Calculated properties

Ga3Ru4V (I4/mmm, tetragonal) by r2SCAN -> volume of the unit cell (16 atoms) 214.2 Å³, volume per atom 13.39 Å³
RhCa2Si (P21/c, monoclinic) by r2SCAN -> cell volume V (Z = 4) 381.0 Å³
ZrHfCa2O6 (C2/m, monoclinic) by r2SCAN -> cell volume V (20 atoms) 250.7 Å³
TaNbN2 (P321) by PBEsol -> unit-cell volume 134.8 Å³, number of formula units Z 3
MnLi3Ge4 (P-1, triclinic) by PBE -> unit cell volume (Z = 2) 264.2 Å³
Ni4DyB4 (P42/nmc, tetragonal) by PBE -> unit cell volume (Z = 2) 179.5 Å³
GaLiPo2 (I-42d, tetragonal) by r²SCAN+rVV10 -> cell volume V 518.2 Å³, number of atoms in the cell 16
Cs2HgPb (Cmcm) by r2SCAN -> cell volume 768.0 Å³, number of formula units Z 4, volume per atom 48.00 Å³
FeW3 (R-3m, rhombohedral) by r2SCAN -> unit-cell volume (hexagonal axes, Z = 3) 178.7 Å³
MoW2Si6 (C222, orthorhombic) by LDA -> unit cell volume 235.1 Å³, number of atoms in the cell 18
V7NbTe8 (P-3m1, trigonal) by r²SCAN+rVV10 -> unit cell volume (Z = 1) 363.7 Å³
Sr3CaSO3 (Pm-3m) by SG4 -> cell volume 154.3 Å³, number of formula units Z 1, volume per atom 19.28 Å³